## Ca2CuF6 (Cmce)
DFT-r2SCAN results
energy above hull: 4 meV/atom
cohesive energy: 4.93 eV/atom
density: 3.71 g/cm³

## La2 O8 Rh1 Ru1 (#2)
DFT-r2SCAN results
energy above hull: 91 meV/atom
cohesive energy: 5.62 eV/atom
density: 5.97 g/cm³

## C5H8N2O4S (P21/c)
r2SCAN+rVV10 results
energy above hull: 152 meV/atom
cohesive energy: 4.60 eV/atom
density: 1.73 g/cm³

## In2CrSbO8 (Cmmm)
r2SCAN+U results
energy above hull: 103 meV/atom
density: 6.30 g/cm³
formation energy with spin-orbit coupling: -1.728 eV/atom

## Br2 Cl2 Pd1 Rb2 (#65)
r2SCAN+rVV10 results
energy above hull: 0.0 meV/atom
cohesive energy: 3.17 eV/atom
density: 3.63 g/cm³

## Cu1 F6 Hg1 K2 (#87)
r2SCAN+U results
energy above hull: 13 meV/atom
density: 4.94 g/cm³
formation energy with spin-orbit coupling: -2.285 eV/atom

## C19H18ClNO (#2)
r2SCAN+rVV10 results
energy above hull: 174 meV/atom
cohesive energy: 5.05 eV/atom
density: 1.41 g/cm³

## Au1 Ba1 F4 (#140)
DFT-r2SCAN results
energy above hull: 71 meV/atom
cohesive energy: 4.11 eV/atom
density: 6.27 g/cm³
formation energy with spin-orbit coupling: -2.611 eV/atom

## Gd1 Nd1 S3 (#63)
DFT-r2SCAN results
remark: 4f levels left out
energy above hull: 13 meV/atom
density: 5.43 g/cm³
net moment without the 4f moments of Nd: 7 μB per formula unit

## C10H26Cu3N4O20 (#2)
r2SCAN+U+rVV10 results
energy above hull: 123 meV/atom
density: 2.11 g/cm³

## Ca1 Dy1 F6 Na1 (#143)
DFT-r2SCAN results
remark: 4f levels left out
energy above hull: 0.0 meV/atom
density: 5.20 g/cm³

## KTlTcCl6 (P-31c)
r2SCAN+rVV10 results
energy above hull: 91 meV/atom
cohesive energy: 3.36 eV/atom
density: 3.43 g/cm³
formation energy with spin-orbit coupling: -1.362 eV/atom

## Fe1 Na3 O6 Rh2 (#12)
r2SCAN+U results
energy above hull: 0.0 meV/atom
density: 5.53 g/cm³

## bismuth oxide (#167)
DFT-r2SCAN results
energy above hull: 44 meV/atom
cohesive energy: 3.86 eV/atom
density: 9.58 g/cm³
formation energy with spin-orbit coupling: -1.062 eV/atom
observed: Bi2O3 (P21/c): cohesive energy 3.61 eV per atom (heats of formation); Bi2O3 (bismite, P21/c): density 9 g/cm³; Bi2O3 (monoclinic, P21/c): formation enthalpy -574 kJ/mol (298 K)

## Cu2 Na2 Np1 S4 (#12)
DFT-r2SCAN results
energy above hull: 0.0 meV/atom
cohesive energy: 4.15 eV/atom
density: 4.98 g/cm³

## Sb1 Se1 Te1 Tl1 (#160)
r2SCAN+rVV10 results
energy above hull: 5 meV/atom
cohesive energy: 2.90 eV/atom
density: 7.17 g/cm³
formation energy with spin-orbit coupling: -0.275 eV/atom